Computed values

Compound & Symmetry & Method & Result \\
\hline
DyPdSn & Pnma & PBEsol, harmonic & maximum lattice vibrational frequency at the PBEsol level 202 cm-1; PBEsol minimum phonon frequency ω_min (negative if imaginary, otherwise set to 0) 0 cm-1; lowest zone-centre optic phonon wavenumber calculated with PBEsol (negative when imaginary) 55 cm-1; phonon band centre of the Sn sublattice (DFT-PBEsol) 133 cm-1; PBEsol rms displacement of Sn along one axis at 298 K 0.088 Å; PBEsol rms displacement of Sn along one axis at 0 K 0.0369 Å \\
CsHoZnTe3 & Cmcm & PBEsol, harmonic & maximum lattice vibrational frequency at the PBEsol level 193 cm-1; PBEsol minimum phonon frequency ω_min (negative if imaginary, otherwise set to 0) 0 cm-1; lowest zone-centre optic phonon wavenumber calculated with PBEsol (negative when imaginary) 24 cm-1; phonon band centre of the Cs sublattice (DFT-PBEsol) 50 cm-1; PBEsol rms displacement of Cs along one axis at 298 K 0.174 Å; PBEsol rms displacement of Cs along one axis at 0 K 0.0531 Å \\
In2S3 & R-3c & PBEsol, harmonic & maximum lattice vibrational frequency at the PBEsol level 333 cm-1; PBEsol minimum phonon frequency ω_min (negative if imaginary, otherwise set to 0) 0 cm-1; wavenumber of the softest Γ-point optical mode from DFT-PBEsol (negative when imaginary) 62 cm-1; phonon band centre of the In sublattice (DFT-PBEsol) 112 cm-1; PBEsol rms displacement of In along one axis at 298 K 0.106 Å \\